Within DFT-r2SCAN, Rb2W3O9(TeO3) (P31c, trigonal) is found to have a number of 5p electrons per tellurium atom in filled states of 1.9, a band center ε_5p − E_VBM of occupied Te states of -3.60 eV, a number of 2p electrons per oxygen atom in filled states of 4.9 and a band center ε_2p − E_VBM of occupied O states of -2.43 eV.
Within r²SCAN+rVV10, C17H16BrNO (P2_1, monoclinic) is found to have a number of 2p electrons per carbon atom in filled states of 2.7, a band center ε_2p − E_VBM of occupied C states of -5.53 eV, a number of 1s electrons per hydrogen atom in filled states of 0.7, a band center ε_1s − E_VBM of occupied H states of -6.27 eV, a number of 2p electrons per oxygen atom in filled states of 4.6 and a band center ε_2p − E_VBM of occupied O states of -4.54 eV.
Within DFT-r2SCAN, KAsH2 (Pmmn) is found to have a number of 1s electrons per hydrogen atom in filled states of 1.0 and a band center ε_1s − E_VBM of occupied H states of -6.24 eV.
NbCr2Si6 (C222, orthorhombic) was studied in DFT-r2SCAN, where its number of 4d electrons per niobium atom in filled states equals 4.9, its occupied Nb 4d band centre relative to EF equals -3.29 eV, its number of 3d electrons per chromium atom in filled states equals 5.5, its occupied Cr 3d band centre relative to EF equals -2.31 eV, its number of 3p electrons per silicon atom in filled states equals 2.7 and its occupied Si 3p band centre relative to EF equals -5.08 eV.
Within r²SCAN+rVV10, GeS2 (Ibam, orthorhombic) is found to have a number of 4s electrons per germanium atom in filled states of 1.2, a band center ε_4s − E_VBM of occupied Ge states of -9.53 eV, a number of 4p electrons per germanium atom in filled states of 2.1, a number of 3p electrons per sulfur atom in filled states of 4.5 and a band center ε_3p − E_VBM of occupied S states of -2.12 eV.
Within DFT-r2SCAN, La2Ir5Si4 (Fmmm) is found to have a number of 3p electrons per silicon atom in filled states of 2.7 and an occupied Si 3p band centre relative to EF of -4.53 eV.
SrCrF6 (R-3) was studied in r²SCAN+U, where its number of 3d electrons per chromium atom in filled states equals 3.6, its band center ε_3d − E_VBM of occupied Cr states equals -3.30 eV, its number of 2p electrons per fluorine atom in filled states equals 5.6 and its band center ε_2p − E_VBM of occupied F states equals -2.94 eV.
Within DFT-r2SCAN, La5CoGe2 (Pbam) is found to have a number of 5d electrons per lanthanum atom in filled states of 2.2, an occupied La 5d band centre relative to EF of -1.61 eV, a number of 4f electrons per lanthanum atom in filled states of 0.2, an occupied La 4f band centre relative to EF of -1.27 eV, a number of 3d electrons per cobalt atom in filled states of 7.9 and an occupied Co 3d band centre relative to EF of -1.82 eV.